CaSb2Te4 in R-3m / HSEsol / calculated electronic band gap: 0.79 eV
MgRh2Se4 in Fd-3m / HSE06 / calculated electronic band gap: 1.58 eV
HfPd8 in I4/mmm / r2SCAN+rVV10 / calculated electronic band gap: 0.00 eV
Au2AgZn in P4/mmm, at 9 GPa / HSE06 / calculated electronic band gap: 0.00 eV